SnGeSSe3 (P21/m), sheet, 1 layer
functional: rVV10
cleavage energy: 0.38 J/m²

OsO2Cl2 (I4/mmm), atomically thin sheet, 3-layer stack
functional: r2SCAN+D3(BJ)
remark: doubtful
cleavage energy: 0.34 J/m²

iron gallium sulfide (Fe2Ga2S5) (P-3m1), atomically thin sheet, 1 layer thick
functional: rVV10
remark: not the ground state
cleavage energy: 0.34 J/m²

Hf4ZrS8Te2 (C2/m), atomically thin sheet, 1 layer thick
functional: rVV10
cleavage energy: 0.30 J/m²